Computed values

Task: estimate the r2SCAN meta-GGA result for Tl<sub>3</sub>Y(PO<sub>4</sub>)<sub>2</sub> (space group P-3m1, trigonal).
Answer: hole mass (in the ab plane) 4.0 m_e and hole mass (along c) 9.5 m_e